DFT results

| Compound | Symmetry | Theory | Remark | Result |
|---|---|---|---|---|
| Zn6S4SeTe | P3m1 | SevenNet-0 (machine-learned potential) | - | volume of the unit cell (Z = 1) 266.8 Å³ |
| TiHf2BaN4 | R-3m | DFT (r2SCAN) | - | unit cell volume (hexagonal axes) 310.3 Å³; number of atoms in the cell 24; volume per atom 12.93 Å³ |
| ordered LiZn0.5Cd0.5As | P-4m2 | PBE+D3(BJ)+U | - | cell volume 109.1 Å³; number of atoms in the cell 6 |
| Pd5CoGeSi2 | Amm2 | PET-OMat-S (machine-learned potential) | - | unit cell volume 257.0 Å³; number of atoms in the cell 18 |
| In3Al5Sb4As4 | Cm | DFT (r2SCAN) | - | unit cell volume 920.1 Å³; number of formula units Z 2; volume per atom 28.75 Å³ |
| VO(SeO3) | P21/c | r2SCAN+U | - | volume of the unit cell (24 atoms) 309.6 Å³ |
| AcBr2F | P63/mmc | r2SCAN+rVV10 | - | unit-cell volume (Z = 2) 230.1 Å³ |
| GdTl2O2Cl | P-3m1 | r2SCAN+rVV10 | - | unit cell volume (6 atoms) 121.4 Å³; volume per atom 20.23 Å³ |
| TiYSbO6 | P312 | DFT (r2SCAN) | - | volume of the conventional unit cell 112.6 Å³; number of formula units Z 1 |
| ordered Ge0.5Sn0.5O2 | P21/c | DFT (r2SCAN) | - | unit-cell volume 127.6 Å³; number of atoms in the cell 12; volume per atom 10.63 Å³ |
| Rh2ZnSi2 | P4/mbm | DFT (r2SCAN) | - | cell volume V 135.5 Å³; number of formula units Z 2 |
| AlGaMn | P4/nmm | DFT (r2SCAN) | - | volume of the conventional unit cell (Z = 2) 89.34 Å³ |
| Ga3AlSe3S | P3m1 | HSE06+D3 | - | volume of the unit cell (16 atoms) 388.3 Å³; volume per atom 24.27 Å³ |
| SnCuHf | F-43m | SCAN | - | unit cell volume 228.6 Å³; number of formula units Z 4 |
| GeSiC2 | P-6m2 | GFN1-xTB (tight binding) | doubtful: it relaxed to a cell whose proportions differ from the given one's by over 8% | cell volume V 73.00 Å³; number of formula units Z 1 |
| LiVCl3 | R3c | r2SCAN+U | - | cell volume V (hexagonal axes) 591.6 Å³; number of formula units Z 6; volume per atom 19.72 Å³ |
| Ir2Ta | Fd-3m | MACE-MPA-0 (machine-learned potential) | - | unit cell volume 383.8 Å³; number of atoms in the cell 24 |
| HfSH2 | I4mm | PET-OMat-S (machine-learned potential) | - | unit cell volume 93.84 Å³; number of atoms in the cell 8 |
| GaCd2NaSe2S2 | Fmm2 | DFT (PBEsol) | - | volume of the conventional unit cell (32 atoms) 813.5 Å³ |
| Pd5Mn | P-62m | hybrid DFT (HSE06) | not the ground state | unit cell volume (Z = 1) 90.72 Å³ |
| TiBaGeSi2O9 | Ama2 | DFT (r2SCAN) | - | unit cell volume (56 atoms) 775.0 Å³ |
| AlYCO | R-3m | SevenNet-l3i5+D3(BJ) (machine-learned potential) | - | unit cell volume (hexagonal axes) 318.0 Å³; number of atoms in the cell 24 |
| Lu2PtN2 | I4/mmm | DFT (r2SCAN) | - | unit cell volume 140.7 Å³; number of atoms in the cell 10 |
| Ni7Pd | Pmmm | MEAM (force field) | - | cell volume V (8 atoms) 91.99 Å³ |